At the r2SCAN level, tetragonal Dy5B2C5 (P4/ncc) shows a formation energy per atom of -0.61 eV/atom.
According to r2SCAN+rVV10, triclinic RuMo2Te4 (P1) has a first-order pressure coefficient of the electronic gap of -50.1 meV/GPa, a calculated slope of E_g versus the natural logarithm of volume of 2.28 eV, a calculated direct-gap volume deformation potential a_V of 1.14 eV and a bulk modulus of elasticity of 45.4 GPa.
At the HSE06 level, InBiS2 (R-3m) shows a N(E) within ~0.2 eV of E_F of 0.118 states/eV per atom.
At the r2SCAN+U level, monoclinic Sr2Ni(PO4)2 (P2_1/c) shows an elastic constant C11 of 151 GPa, an elastic constant C12 of 48.2 GPa, an elastic constant C13 of 56.6 GPa, an elastic constant C22 of 113 GPa, an elastic constant C23 of 54.4 GPa and an elastic constant C33 of 139 GPa.
At the r2SCAN level, hexagonal Ti2Pd2InGa (P-6m2) shows an atomic volume of 16.4 Å^3/atom.
At the r2SCAN level, Y4Ru2CuZn (R-3m) shows an average Bader volume of Y of 15.5 Å³, an average Bader volume of Ru of 29.3 Å³, an average Bader volume of Cu of 21.2 Å³ and an average Bader volume of Zn of 21.7 Å³.
At the DD-RSH-CAM level, interstitial H in Zn3TeS2 (Cc) shows a transition level ε(+/−) measured from the VBM of 1.80 eV and a transition level ε(+/−) measured down from the CBM of 1.28 eV.
According to r2SCAN, trigonal AgAlS2 (silver aluminum disulfide) (P3m1) has an elastic constant C11 of 136 GPa, an elastic constant C12 of 54.0 GPa, an elastic constant C13 of 50.3 GPa, an elastic constant C33 of 189 GPa, an elastic constant C44 of 21.0 GPa and an elastic constant C14 of -1.8 GPa.